At the PET-OMat-S (machine-learned potential) level, In$_{4}$PAsSb$_{2}$ (Pmm2, #25) (3 GPa) shows a lowest ω$_{opt}$(Γ) (< 0 if imaginary) of 29.31 cm⁻¹.